First-principles data

crystal; space group; theory; remark; result
orthorhombic MgSn2O3; Cmcm; r²SCAN+rVV10; -; net magnetic moment 0.00 μB/formula unit
MnFe3Ni6; P21/m; HSE; -; magnetic moment per formula unit 17.79 μB
triclinic ZnMn12Al7Si11O44(AsO4); P1; r²SCAN+U; the magnetic order is undecided; magnetic moment per formula unit 0.00 μB
stannite Cu2ZnSiSe4; -; r²SCAN+rVV10; -; total spin moment per formula unit 0.00 μB
monoclinic MgCuF4; P21/c; AM05+SOC; -; net magnetic moment per f.u. 1.00 μ_B
Cs2VBr4; Imma; r²SCAN+U; -; total spin moment per formula unit 0.00 μB
orthorhombic FeGaO3; Pna21; r²SCAN+U; -; net moment 0.00 μB/formula unit
monoclinic NiGa12O19; C2/m; r²SCAN; -; magnetic moment per formula unit 0.00 μB